Simulation summary

MEAM (force field) run on CrFeCoNi [#25] finished: conventional cell volume (Z = 1) = 45.61 Å³
PET-OMAD-S (machine-learned potential) run on MgPd3Cu2 [#164] finished: volume of the conventional unit cell = 81.91 Å³, number of atoms in the cell = 6
r2SCAN+rVV10 run on RbF3 [Ibam] finished: volume of the unit cell (Z = 4) = 274.4 Å³
DFT-PBEsol run on NiPd3Au2Sn8 [#6] finished: cell volume V = 294.9 Å³, number of formula units Z = 1